Calculated properties

Formula  Symmetry  Method  CBM effective mass [m0]
BaBAsS4  Pnma, no. 62  r²SCAN+rVV10  0.88
CaCrO2Br  C2/m, no. 12  r²SCAN+U  4.30
SrMg4O5  C2/m  mTASK  0.45
HfSiC2  P6_3mc, no. 186  SCAN  0.35